First-principles data

* CuInTe2 (#123): PET-MAD-S 1.6 (machine-learned potential) energy difference ΔE with respect to the I-42d phase 277.8 meV/atom